Computed values

MnP-type ZrTe (space group Pnma); r2SCAN; electron phonon coupling lambda: 0.28; three lowest branches share of lambda: 27 %; superconducting temperature: 0.00 K; superconducting temperature anisotropic: 0.00 K; Sommerfeld coefficient with phonon enhancement: 2.4 mJ/(K² mol of formula units); states of both spins at Fermi level: 0.39 per eV per atom